Calculated properties

Formula  Space group  System  Method  Remark  Result  measured
FeC6O4Cl2·3H2O  C2/c  -  r²SCAN+U+rVV10  -  energy separation between the spin-up and spin-down valence band maxima 0.61 eV; energy separation between the spin-up and spin-down conduction band minima 0.06 eV  -
NaCd$_{2}$InSe$_{3}$S  Cm, No. 8  -  PET-MAD-S 1.6 (machine-learned potential)  -  bulk modulus 41 GPa  -
tantalum(IV) sulfide  -  2D form, two monolayers stacked with a 180° twist, sulfur above tantalum  rev-vdW-DF2  -  WF 6.15 eV  -
FrFeF$_{6}$  R$\bar{3}$m, No. 166  -  r²SCAN+U  -  m$_{e}$* in the ab plane 23 m0; electron mass parallel to the c-axis 47 m0  -
Al$_{2}$S$_{2}$Se  I4$_{1}$md, No. 109  -  LDA  -  electron band mass 0.36 m0  -
Ba4Rh  Cmmm  -  r²SCAN+rVV10  -  shear modulus of elasticity 5.2 GPa; Young's modulus 13.5 GPa; Poisson's ratio ν 0.29; mass per unit volume 4.28 g/cc; bulk modulus (K) 10.6 GPa; universal elastic anisotropy index 3.3  -
TaRe$_{3}$S$_{4}$Te$_{4}$  R3m, No. 160  -  MS-PBEl  -  near-Fermi-level density of states (DOS, window half-width ≈ 0.4 eV) 0.398 states/eV per atom  -
Mg$_{2}$HfPt$_{9}$  P4/mmm, No. 123  -  r2SCAN  -  V$_{zz}$ at the Mg nucleus 0.09 ×10²¹ V/m²; (V$_{xx}$ − V$_{yy}$)/V$_{zz}$ at the Mg site 0.00; absolute value of the nuclear quadrupole coupling constant of magnesium 0.424 MHz; highest NQR transition frequency for Mg 0.127 MHz; (V$_{xx}$ − V$_{yy}$)/V$_{zz}$ at the Hf site 0.00  -
Cu2ZnGeTe4  I-4  +1.5% uniaxial strain along [001], other dimensions held  HSE12  -  calculated energy gap 0.77 eV  -
C$_{10}$H$_{8}$CoN$_{6}$O$_{4}$S$_{2}$  P$\bar{1}$, No. 2  -  r²SCAN+rVV10  -  C45 -0.3 GPa; C46 3.0 GPa; C56 0.4 GPa  -
HfZrCS  R3m, No. 160  -  r2SCAN  -  volume 15.2 Å³ per atom  -
ScAuGa  P$\bar{6}$m2, No. 187  -  r2SCAN  -  perceptual lightness L* 77; redness (a*) 0.00; b* value 11; C* (CIELAB color) 11  -
NbTi$_{3}$Sb$_{2}$P$_{2}$  P3m1, No. 156  -  PBEsol  -  frequency of the lowest Γ-point optical mode (negative values denote imaginary frequencies) 99.83 cm^-1  -
Pr$_{2}$SiO$_{4}$Te  P2$_{1}$/c, No. 14  -  r2SCAN  -  effective mass of holes in the c direction 0.37 m0; m$_{h}$* along b 1.1 m0  -
MnNiPt$_{6}$  P4/mmm, No. 123  -  r2SCAN  -  mean Mn Bader volume 9.5 Å³; mean Ni Bader volume 9.9 Å³; mean Pt Bader volume 16.3 Å³  -
AgGaSnSe$_{4}$  I$\bar{4}$, No. 82  -  r2SCAN  -  E$_{f}$ -0.49 eV per atom  -
LaAg$_{3}$Se$_{3}$  R$\bar{3}$, No. 148  positive charge carriers (holes)  r²SCAN + SOC  -  maximum power factor divided by relaxation time at room temperature 9.1 ×10¹⁰ W/(m K² s); maximum power factor divided by relaxation time at 600 K 22 ×10¹⁰ W/(m K² s); maximum power factor divided by relaxation time at 900 K 30 ×10¹⁰ W/(m K² s)  -
Tm2HgSe4  Fd-3m  -  r²SCAN+rVV10  -  density of states effective mass for electrons 0.064 m0; effective density of states at the conduction band edge at room temperature 4.1e+17 cm^-3; energy separation between the two lowest conduction bands 1.36 eV; hole effective mass 0.76 m0; hole DOS effective mass 1.9 m0; hole effective density of states (Nv) at room temperature 6.7e+19 cm^-3  -
Pd$_{8}$SnBi$_{2}$  C2/m, No. 12  -  r2SCAN  -  calculated band gap including spin-orbit coupling 0.00 eV  -
layered perovskite SRO214  I4/mmm, No. 139  calcium-on-ruthenium substitution (Ca$_{Ru}$), 1/5 substitution  HSE12  doubtful: the average over energy may be far from the value at the Fermi level itself, and can even change the other way  near-Fermi-level density of states (DOS, window half-width ≈ 0.4 eV) 0.184 states/eV per atom  -
SrTiO$_{3}$(110) (Pm$\bar{3}$m) grown on Dy$_{2}$O$_{3}$(110) (Ia$\bar{3}$)  -  -  r²SCAN+rVV10 with HSE06 band edges  4f levels left out  ΔE$_{v}$ (SrTiO$_{3}$ relative to Dy$_{2}$O$_{3}$) 0.04 eV; ΔE$_{c}$ (SrTiO$_{3}$ relative to Dy$_{2}$O$_{3}$) -2.11 eV  -
KTa0.75Sb0.25O3/Sr0.5Ca0.5SnO3 on SrTiO3(001)  -  -  a dielectric-dependent hybrid + SOC  this method failed a lab check: barrier for electrons  ΔE$_{c}$ (Sr$_{0.5}$Ca$_{0.5}$SnO$_{3}$ relative to KTa$_{0.75}$Sb$_{0.25}$O$_{3}$) 0.576 eV  -
Hf$_{2}$FePdBi$_{2}$  I$\bar{4}$2d, No. 122  -  r2SCAN  -  V$_{zz}$ at the Bi nucleus -10.7 ×10²¹ V/m²; (V$_{xx}$ − V$_{yy}$)/V$_{zz}$ at the Bi site 0.86; absolute value of the nuclear quadrupole coupling constant of bismuth 109 MHz; highest NQR transition frequency for Bi 17.0 MHz  -
ZnSe(110) (F$\bar{4}$3m) covered by In(101) (I4/mmm)  -  -  r²SCAN+rVV10 with HSE06 band edges  this method failed a lab check: a barrier's change between two metals on one substrate  n-type Schottky barrier 0.99 eV; p-type Schottky barrier 1.35 eV  In on ZnSe: Schottky barrier for electrons 0.91 eV (300 K)